compound; symmetry; system; functional; remark; result
ScNbO4 (110) on Xe (110); -; -; r2SCAN+rVV10; -; "separation work 0.130 J/m²; shortest nearest-neighbor distance across the interface 3.47 Å; interfacial dipole shift 0.250 eV"
SnNb2O6; R3, rhombohedral; conduction electrons; r2SCAN + SOC; The electrons are so heavy that they may hop rather than move in bands, which the calculation assumes; "S (300 K, doping 1e+18 cm⁻³) -744 μV/K; S (300 K, doping 1e+19 cm⁻³) -546 μV/K; S (300 K, doping 1e+20 cm⁻³) -346 μV/K; S (300 K, doping 1e+21 cm⁻³) -136 μV/K"
Sc6CN2; C2/m; neutral Sc vacancy, site 4i at 0.17 0 0.57, Sc-rich; DFT-r2SCAN; -; "formation energy of the unrelaxed defect 3.69 eV; ΔM_tot 0.0 Bohr magnetons"
Al2VTe4; Cmmm, orthorhombic; -; r2SCAN+rVV10; -; "modulus of elasticity in shear 25 GPa; Young modulus 66 GPa"
CaBi2InO6; R3, rhombohedral; -; DFT-r2SCAN; -; "me* (∥ ab) 2.1 mₑ; electron effective mass along c 1.6 mₑ"
VBr2; P-3m1, trigonal; T/K = 300; r2SCAN+U+rVV10; -; "median phonon mean free path for heat conduction 38 nm; median phonon group velocity (heat-carrying modes) 2.1 km/s; median τph (heat carriers) 15 ps"
Ti5NbO12; C2/m, monoclinic; -; r2SCAN+U; -; ρ 4.51 g/cc
CaAgCu4; F-43m, cubic; -; DFT-r2SCAN; -; calculated bandgap energy 0.00 eV
Zr2Re; P42/mnm, tetragonal; -; DFT-r2SCAN; -; "⟨q_Bader⟩(Zr) 0.87 e; ⟨q_Bader⟩(Re) -1.75 e"
TaNb2C2; R-3m, rhombohedral; -; DFT-r2SCAN; -; V/N 12.9 Å³ per atom
ScSe3; Cmcm; -; r2SCAN+rVV10; -; "optical dielectric constant (real part, 633 nm) -4.9; ε2 at 633 nm 3.0"
YAgTe2; P-421m, tetragonal; Fe_Y center, defect formation energy minimized over growth conditions; r2SCAN+rVV10 with HSE06 band edges; further charges may be stable; defect formation enthalpy with the Fermi energy at midgap 0.72 eV
BeCdSe2; Cm; -1.5% biaxial strain in the (010) plane; PBE0; -; calculated bandgap energy 3.32 eV
EuSc22HfTe12Se24; Pmm2, orthorhombic; -; r2SCAN+rVV10; -; V/N 26.9 Å³ per atom
Bi6TiV2O16; C2, monoclinic; -; DFT-r2SCAN; -; "electron Fröhlich coupling constant 3.42; stabilisation energy of the electron polaron 181 meV; dimensionless Fröhlich hole–phonon coupling constant 5.65; effective longitudinal optical phonon frequency 50 meV"
Fd-3m Ge(100) on P42/m PdS(001); -; -; r2SCAN+rVV10; -; "separation work 1.76 J/m²; shortest nearest-neighbor distance across the interface 2.26 Å; interfacial dipole shift -0.733 eV"
AcHS; P63/mmc, hexagonal; -; DFT-r2SCAN; -; "energy above the convex hull 0.0 meV/atom; E_coh per atom 4.78 eV per atom; ρ 7.08 g/cc; formation enthalpy with spin-orbit coupling -1.839 eV per atom"
orthorhombic-I HfO2; Pbca, orthorhombic; Ta_Hf center; r2SCAN with HSE06 band edges; -; full width at half maximum of the emission band at 300 K for hole capture at charge 0 0.63 eV
AgMg2GaS4; I-42m, tetragonal; V_Ag center; r2SCAN with HSE06 band edges; further charges may be stable; ZPL (e⁻ capture at q = 0) 2.70 eV
Ta2Al; I4/mmm, tetragonal; -; DFT-r2SCAN; -; lowest optical-branch frequency at the BZ center (negative for an imaginary mode) 145.8 cm-1
AgSn5; Cmmm, orthorhombic; -; DFT-HSE06; doubtful: it relaxed to a cell whose proportions differ from the given one's by over 8%; lowest optical-branch frequency at the BZ center (negative for an imaginary mode) -26.06 cm-1
Ag2Al2SeS3; C2, monoclinic; H_i center, defect formation energy minimized over growth conditions; r2SCAN with HSE06 band edges; -; defect formation enthalpy with the Fermi energy at midgap 1.65 eV
BaB4S7; Pmn21, orthorhombic; -; r2SCAN+rVV10; -; bulk modulus B0 73 GPa
LaAg2Zn; Fm-3m, cubic; -; DFT-r2SCAN; -; "optical dielectric constant (real part, 633 nm) -11; ε2 at 633 nm 12"